Calculated properties

Task: estimate the derived from HSE06, and from the study of doping limits (r2SCAN+rVV10, against HSE06's band edges) result for AgZnInSe3 in Cm.
Answer: span between the two doping limits 0.83 eV